DFT results

Formula; Space group; Functional; Result
orthorhombic Y3Ni3Zn8; Immm, No. 71; r2SCAN meta-GGA; ρλ figure of merit along the worst transport axis 25.2 ×10⁻¹⁶ Ω m²
monoclinic Hf2PdGe2; C2/m, No. 12; r2SCAN meta-GGA; ρλ figure of merit along the worst transport axis 28.2 ×10⁻¹⁶ Ω m²
monoclinic CePd2Sn2; P2_1/m, No. 11; r2SCAN meta-GGA; ρλ figure of merit along the worst transport axis 23.3 ×10⁻¹⁶ Ω m²
tetragonal TiPd12Ag3; P4/mmm, No. 123; r2SCAN meta-GGA; "ρλ figure of merit along the worst transport axis 15.1 ×10⁻¹⁶ Ω m²; degree of transport spin polarisation 4 %"
orthorhombic Ni5Pt; Amm2, No. 38; r2SCAN meta-GGA; "ρλ figure of merit along the worst transport axis 9.00 ×10⁻¹⁶ Ω m²; degree of transport spin polarisation 49 %"
hexagonal Sr6AlSb2; P-62m, No. 189; r2SCAN+rVV10; "ρλ figure of merit along the worst transport axis 116 ×10⁻¹⁶ Ω m²; degree of transport spin polarisation 95 %"
orthorhombic LaAuSi2; Cmcm, No. 63; r2SCAN meta-GGA; ρλ figure of merit along the worst transport axis 21.7 ×10⁻¹⁶ Ω m²
tetragonal Nd2InGe2; P4/mbm, No. 127; r2SCAN meta-GGA; ρλ figure of merit along the worst transport axis 29.0 ×10⁻¹⁶ Ω m²
Ca2In4Sn3; C2/m; r2SCAN meta-GGA; ρλ figure of merit along the worst transport axis 21.0 ×10⁻¹⁶ Ω m²
NdCu9Al2; I41/amd; r2SCAN meta-GGA; ρλ figure of merit along the worst transport axis 13.1 ×10⁻¹⁶ Ω m²
Sr3Pd7Zn2; R-3m; r2SCAN meta-GGA; ρλ figure of merit along the worst transport axis 23.7 ×10⁻¹⁶ Ω m²
tetragonal MgZr2Rh3; P4/mmm, No. 123; r2SCAN meta-GGA; ρλ figure of merit along the worst transport axis 32.7 ×10⁻¹⁶ Ω m²
orthorhombic Pd5PtAl6; Immm, No. 71; r2SCAN meta-GGA; ρλ figure of merit along the worst transport axis 10.5 ×10⁻¹⁶ Ω m²
ScZnIn2; Ama2; r2SCAN meta-GGA; ρλ figure of merit along the worst transport axis 20.9 ×10⁻¹⁶ Ω m²
orthorhombic Sc2Pt3In5; Cmc2_1, No. 36; r2SCAN meta-GGA; ρλ figure of merit along the worst transport axis 50.6 ×10⁻¹⁶ Ω m²
Ti5MoGa2; P-4m2; r2SCAN meta-GGA; "ρλ figure of merit along the worst transport axis 14.3 ×10⁻¹⁶ Ω m²; degree of transport spin polarisation 22 %"